Simulation summary

Hf3O3N2 in Cm, point defect C_{N}, Wyckoff site 2a, (x, y, z) = (0.62, 0, 0.69), atomic chemical potentials minimizing the defect formation energy
functional: r2SCAN with HSE06 band edges
remark: further charges may be stable
ΔE_f(q = +1) with the Fermi energy at the VBM: 2.21 eV
ΔE_f(q = 0) with the Fermi energy at the VBM: 3.12 eV
ΔE_f(q = -1) with the Fermi energy at the VBM: 4.45 eV

SrO2 in C2/c, point defect F_{O}, reservoirs: phases into which the host would decompose
functional: r2SCAN with HSE06 band edges
ΔE_f(q = +1) with the Fermi energy at the VBM: 0.24 eV
ΔE_f(q = 0) with the Fermi energy at the VBM: 1.32 eV
ΔE_f(q = -1) with the Fermi energy at the VBM: 3.05 eV

Cd2HgMgS4 in I-42m, point defect V_{Mg}, defect formation energy minimized over growth conditions
functional: r2SCAN+rVV10 with HSE06 band edges
remark: further charges may be stable
ΔE_f(q = +4) with the Fermi energy at the VBM: 0.24 eV
ΔE_f(q = +3) with the Fermi energy at the VBM: 0.37 eV
ΔE_f(q = +2) with the Fermi energy at the VBM: 0.45 eV
ΔE_f(q = 0) with the Fermi energy at the VBM: 1.90 eV
ΔE_f(q = -2) with the Fermi energy at the VBM: 4.33 eV

AlCuBr4 in P-42c, point defect Be_{Al}, reservoirs: phases into which the host would decompose
functional: r2SCAN+rVV10 with HSE06 band edges
remark: further charges may be stable
ΔE_f(q = -1) with the Fermi energy at the VBM: 1.96 eV

InAsS3 in Pnma, point defect Fe_{As}, defect formation energy minimized over growth conditions
functional: r2SCAN+rVV10 with HSE06 band edges
ΔE_f(q = +3) with the Fermi energy at the VBM: 0.31 eV
ΔE_f(q = +2) with the Fermi energy at the VBM: 0.26 eV
ΔE_f(q = +1) with the Fermi energy at the VBM: 0.55 eV
ΔE_f(q = 0) with the Fermi energy at the VBM: 1.18 eV
ΔE_f(q = -1) with the Fermi energy at the VBM: 2.38 eV

monoclinic fergusonite NbLuO4, point defect O_{i}, defect formation energy minimized over growth conditions
functional: r2SCAN with HSE06 band edges
ΔE_f(q = +2) with the Fermi energy at the VBM: 1.34 eV
ΔE_f(q = +1) with the Fermi energy at the VBM: 1.83 eV
ΔE_f(q = 0) with the Fermi energy at the VBM: 2.73 eV
ΔE_f(q = -1) with the Fermi energy at the VBM: 5.41 eV
ΔE_f(q = -2) with the Fermi energy at the VBM: 8.15 eV

GeSe2 in Fdd2, point defect H_{i}, defect formation energy minimized over growth conditions
functional: r2SCAN+rVV10 with HSE06 band edges
ΔE_f(q = +1) with the Fermi energy at the VBM: 0.05 eV
ΔE_f(q = -1) with the Fermi energy at the VBM: 3.19 eV

Zn2SeS in P-4m2, point defect Li_{Zn}, defect formation energy minimized over growth conditions
functional: r2SCAN with HSE06 band edges
remark: further charges may be stable
ΔE_f(q = +1) with the Fermi energy at the VBM: 1.71 eV
ΔE_f(q = 0) with the Fermi energy at the VBM: 0.94 eV
ΔE_f(q = -1) with the Fermi energy at the VBM: 1.33 eV

α-SrSiO3 in C2/c, point defect Al_{Si}, Wyckoff position 8f (0.12, 0.46, 0.25), at the chemical potential limit most favorable to the defect
functional: r2SCAN with HSE06 band edges
remark: further charges may be stable
ΔE_f(q = +1) with the Fermi energy at the VBM: 2.04 eV
ΔE_f(q = 0) with the Fermi energy at the VBM: 1.38 eV
ΔE_f(q = -1) with the Fermi energy at the VBM: 3.52 eV

Al2BeSiN4 in I-42m, point defect Li_{Be}, defect formation energy minimized over growth conditions
functional: r2SCAN with HSE06 band edges
remark: further charges may be stable
ΔE_f(q = 0) with the Fermi energy at the VBM: 2.14 eV
ΔE_f(q = -1) with the Fermi energy at the VBM: 3.47 eV

pectolite (NaCa2Si3O9H), point defect La_{Ca}, Wyckoff 2i, x = 0.36, y = 0.9, z = 0.14, growth conditions giving the defect its lowest formation energy
functional: r2SCAN with HSE06 band edges
remark: further charges may be stable
ΔE_f(q = +1) with the Fermi energy at the VBM: -2.69 eV
ΔE_f(q = -1) with the Fermi energy at the VBM: 9.99 eV

Rb2Li14Pb3O14 in Immm, Cr on Li's site, site 8l at 0 0.35 0.27, in the growth that favours it most
functional: r2SCAN with HSE06 band edges
remark: further charges may be stable
ΔE_f(q = -1) with the Fermi energy at the VBM: 8.61 eV
ΔE_f(q = -2) with the Fermi energy at the VBM: 11.88 eV
ΔE_f(q = -3) with the Fermi energy at the VBM: 15.40 eV

ZnCu2GeTe4 in I-4, point defect Al_{Ge}, defect formation energy minimized over growth conditions
functional: r2SCAN+rVV10 with HSE06 band edges
ΔE_f(q = 0) with the Fermi energy at the VBM: 0.33 eV
ΔE_f(q = -1) with the Fermi energy at the VBM: 0.35 eV

Ba3MgTa2O9 in P-3m1, Ti on Ta's site, in the growth that favours it most
functional: r2SCAN with HSE06 band edges
ΔE_f(q = +1) with the Fermi energy at the VBM: 0.31 eV
ΔE_f(q = 0) with the Fermi energy at the VBM: 0.95 eV
ΔE_f(q = -1) with the Fermi energy at the VBM: 1.92 eV

MgCdZn2Se4 in I-42m, Tm on Cd's site, in the growth that favours it most
functional: r2SCAN+rVV10 with HSE06 band edges
ΔE_f(q = +1) with the Fermi energy at the VBM: -0.38 eV
ΔE_f(q = 0) with the Fermi energy at the VBM: 2.03 eV
ΔE_f(q = -1) with the Fermi energy at the VBM: 5.14 eV

orthorhombic Sb2Se3 in Pnma, point defect O_{Se}, Wyckoff position 4c at (0.21, 0.25, 0.31), growth conditions giving the defect its lowest formation energy
functional: r2SCAN+rVV10 with HSE06 band edges
remark: further charges may be stable
ΔE_f(q = +2) with the Fermi energy at the VBM: 1.13 eV
ΔE_f(q = 0) with the Fermi energy at the VBM: 0.71 eV
ΔE_f(q = -2) with the Fermi energy at the VBM: 3.28 eV

Ti2Nd2O5S2 in I4/mmm, point defect N_{O}, at (0, 0.5, 0.1), Wyckoff 8g, synthesis conditions most conducive to this defect
functional: r2SCAN with HSE06 band edges
ΔE_f(q = +1) with the Fermi energy at the VBM: 2.81 eV
ΔE_f(q = 0) with the Fermi energy at the VBM: 2.34 eV
ΔE_f(q = -1) with the Fermi energy at the VBM: 2.34 eV

α-TeO2, point defect S_{O}, defect formation energy minimized over growth conditions
functional: r2SCAN with HSE06 band edges
remark: further charges may be stable
ΔE_f(q = +4) with the Fermi energy at the VBM: -3.27 eV
ΔE_f(q = +2) with the Fermi energy at the VBM: -0.43 eV
ΔE_f(q = 0) with the Fermi energy at the VBM: 2.20 eV
ΔE_f(q = -2) with the Fermi energy at the VBM: 9.18 eV

SnZnAsP in I212121, point defect Sn_{Zn}, defect formation energy minimized over growth conditions
functional: r2SCAN with HSE06 band edges
remark: further charges may be stable
ΔE_f(q = +2) with the Fermi energy at the VBM: -0.43 eV
ΔE_f(q = +1) with the Fermi energy at the VBM: 0.66 eV

Zn4V2O9 in P21, interstitial O, in the growth that favours it most
functional: r2SCAN with HSE06 band edges
ΔE_f(q = +1) with the Fermi energy at the VBM: 1.64 eV
ΔE_f(q = 0) with the Fermi energy at the VBM: 2.44 eV
ΔE_f(q = -1) with the Fermi energy at the VBM: 4.74 eV
ΔE_f(q = -2) with the Fermi energy at the VBM: 7.04 eV

wurtzite AlN in P63mc, interstitial H, in the growth that favours it most
functional: r2SCAN with HSE06 band edges
ΔE_f(q = +1) with the Fermi energy at the VBM: -0.18 eV
ΔE_f(q = 0) with the Fermi energy at the VBM: 3.68 eV
ΔE_f(q = -1) with the Fermi energy at the VBM: 6.21 eV

CuSrTeF in P4/nmm, point defect H_{i}, defect formation energy minimized over growth conditions
functional: r2SCAN with HSE06 band edges
ΔE_f(q = +1) with the Fermi energy at the VBM: 1.49 eV
ΔE_f(q = 0) with the Fermi energy at the VBM: 2.11 eV
ΔE_f(q = -1) with the Fermi energy at the VBM: 2.99 eV

Ti3Mg2O8 in P63mc, point defect Ho_{Mg}, 2b site (1/3, 2/3, 0.39), under the growth conditions most favorable for the defect
functional: r2SCAN with HSE06 band edges
remark: further charges may be stable
ΔE_f(q = +1) with the Fermi energy at the VBM: -3.43 eV

half-Heusler RuVSb in F-43m, point defect C_{Sb}, defect formation energy minimized over growth conditions
functional: r2SCAN with HSE06 band edges
ΔE_f(q = +2) with the Fermi energy at the VBM: 3.35 eV
ΔE_f(q = -1) with the Fermi energy at the VBM: 6.01 eV

ZnInAlO4 in Cmcm, Si on Al's site, in the growth that favours it most
functional: r2SCAN with HSE06 band edges
ΔE_f(q = +1) with the Fermi energy at the VBM: -2.91 eV

Cd3SeS2 in Fdd2, point defect Se_{Cd}, Wyckoff site 16b, x = 0.01, y = 0.08, z = 0.5, growth conditions minimizing the defect formation energy
functional: r2SCAN+rVV10 with HSE06 band edges
ΔE_f(q = +2) with the Fermi energy at the VBM: 0.68 eV
ΔE_f(q = +1) with the Fermi energy at the VBM: 1.01 eV
ΔE_f(q = 0) with the Fermi energy at the VBM: 1.65 eV
ΔE_f(q = -1) with the Fermi energy at the VBM: 3.40 eV
ΔE_f(q = -2) with the Fermi energy at the VBM: 5.28 eV

ZnCdSi2P4 in I-4, point defect Fe_{Zn}, defect formation energy minimized over growth conditions
functional: r2SCAN with HSE06 band edges
ΔE_f(q = +2) with the Fermi energy at the VBM: 1.03 eV
ΔE_f(q = +1) with the Fermi energy at the VBM: 0.34 eV
ΔE_f(q = 0) with the Fermi energy at the VBM: 0.77 eV
ΔE_f(q = -1) with the Fermi energy at the VBM: 2.22 eV
ΔE_f(q = -2) with the Fermi energy at the VBM: 4.95 eV

Sc2TeO6 in P42/mnm, C on O's site, site 4f at 0.29 0.29 0, in the growth that favours it most
functional: r2SCAN with HSE06 band edges
remark: further charges may be stable
ΔE_f(q = 0) with the Fermi energy at the VBM: 7.71 eV
ΔE_f(q = -1) with the Fermi energy at the VBM: 10.01 eV

WSrBa2O6 in C2/m, point defect Sr_{Ba}, defect formation energy minimized over growth conditions
functional: r2SCAN with HSE06 band edges
remark: further charges may be stable
ΔE_f(q = 0) with the Fermi energy at the VBM: 0.12 eV

MnP4 in Cc, P vacancy, site 4a at 0.29 0.06 0.52, in the growth that favours it most
functional: r2SCAN with HSE06 band edges
remark: further charges may be stable
ΔE_f(q = 0) with the Fermi energy at the VBM: 2.64 eV
ΔE_f(q = -1) with the Fermi energy at the VBM: 3.65 eV
ΔE_f(q = -2) with the Fermi energy at the VBM: 4.82 eV
ΔE_f(q = -3) with the Fermi energy at the VBM: 6.40 eV

Cd3MgTe4 in I-42m, point defect V_{Te}, defect formation energy minimized over growth conditions
functional: r2SCAN+rVV10 with HSE06 band edges
ΔE_f(q = +2) with the Fermi energy at the VBM: 0.09 eV
ΔE_f(q = 0) with the Fermi energy at the VBM: 1.91 eV

SmNa3Br6 in R-3, point defect Sm_{i}, defect formation energy minimized over growth conditions
functional: r2SCAN+rVV10 with HSE06 band edges
ΔE_f(q = +3) with the Fermi energy at the VBM: -9.10 eV
ΔE_f(q = 0) with the Fermi energy at the VBM: 1.90 eV
ΔE_f(q = -1) with the Fermi energy at the VBM: 7.16 eV